Computed values

crystal, symmetry, theory, calculated energy band gap [eV]
Zr2MoIr, "Fm-3m, no. 225", DFT-r2SCAN, 0.00